According to vdW-DF, RuIr (space group R-3m, No. 166) has a unit cell volume (hexagonal axes) of 87.64 Å³ and a number of atoms in the cell of 6.
According to DFT-r2SCAN, stannite Cu2ZnSnS4 has a cell volume V of 316.8 Å³ and a number of formula units Z of 2.
According to DFT-r2SCAN, RuSi2O6 (space group P21) has a volume of the conventional unit cell of 859.0 Å³ and a number of formula units Z of 8.
According to DFT-PBE, Ni has a conventional cell volume of 43.46 Å³ and a number of atoms in the cell of 4.
According to DFT (LDA), YIn4N5 (space group I-4m2) has a cell volume V (Z = 2) of 316.3 Å³.
At the DFT-r2SCAN level, CaPt5As (space group R-3, No. 148) shows a volume of the conventional unit cell (hexagonal axes) of 729.5 Å³ and a number of formula units Z of 6.
According to DFT-r2SCAN, Mg23Ga6 (space group Fm-3m, No. 225) has a volume of the unit cell of 2552 Å³ and a number of atoms in the cell of 116.
According to DFT-PBE, Mg5LaY4 (space group P4/mmm) has a unit-cell volume of 281.6 Å³ and a number of formula units Z of 1.
According to DFT-r2SCAN, ReNiSiP (space group Pmn21, No. 31) has a volume of the conventional unit cell of 104.2 Å³ and a number of formula units Z of 2.
At the DFT-r2SCAN level, Sn2Ge2RuP4 (space group P1) shows a unit cell volume (9 atoms) of 180.8 Å³ and a volume per atom of 20.08 Å³.
At the DFT-r2SCAN level, Pd2PtGe2 (space group Cmc21) shows a unit-cell volume of 317.2 Å³ and a number of formula units Z of 4.
At the DFT-PBEsol level, AlBNP (space group R3m, No. 160) shows a cell volume V (hexagonal axes) of 137.3 Å³ and a number of atoms in the cell of 12.
According to SevenNet-l3i5+D3(BJ) (machine-learned potential), β-quartz GeO2 has a volume of the conventional unit cell of 148.9 Å³ and a number of atoms in the cell of 9.
According to PET-OMat-S (machine-learned potential), Zr2GaBi (space group Amm2, No. 38) has a conventional cell volume of 179.4 Å³ and a number of atoms in the cell of 8.
According to DFT (LDA), NaHSe (space group C2/m, No. 12) (remark: doubtful: it relaxed to a cell whose proportions differ from the given one's by over 8%) has a volume of the unit cell of 251.2 Å³ and a number of formula units Z of 4.
At the HSE06+D3 level, CdI2-type NiO2 shows a volume of the conventional unit cell of 30.27 Å³ and a number of formula units Z of 1.
According to DFT-r2SCAN, GaAlBP3 (space group Imm2, No. 44) has a unit cell volume of 207.7 Å³ and a number of atoms in the cell of 12.
At the DFT-HSE06 level, Ni2Au (space group I4/mmm, No. 139) (remark: doubtful: it relaxed to a cell whose proportions differ from the given one's by over 8%) shows a unit cell volume (6 atoms) of 80.52 Å³.
At the optPBE-vdW level, ZrTa2Ru (space group P4mm, No. 99) shows a unit cell volume (Z = 1) of 72.27 Å³.
According to DFT-PBE, L12 AuCu3 (space group Pm-3m) has a conventional cell volume of 54.16 Å³ and a number of atoms in the cell of 4.
According to r2SCAN+D3(BJ), GaAl4P5 (space group R3m, No. 160) has a unit-cell volume (hexagonal axes) of 607.3 Å³, a number of atoms in the cell of 30 and a volume per atom of 20.24 Å³.
According to DFT-PBEsol, CoCuSn2 (space group P-3m1, No. 164) has a conventional cell volume (Z = 1) of 68.96 Å³.
At the r2SCAN+rVV10 level, FeS (space group C2, No. 5) shows a conventional cell volume of 220.0 Å³ and a number of atoms in the cell of 12.
According to DFT-HSE06, TiV2O4 (space group Imma, No. 74) has a unit cell volume of 306.5 Å³, a number of atoms in the cell of 28 and a volume per atom of 10.95 Å³.